Crystal, Space group, Method, Froehlich coupling parameter of the electron polaron, Polaronic binding energy of a conduction electron [meV], Fröhlich polaron coupling constant for holes, h⁺ polaron binding energy [meV], ⟨ħω_LO⟩ [meV]
Ba2SrSc2O6, "I4/mmm, No. 139", DFT-r2SCAN, 4.45, 268, 4.24, 256, 58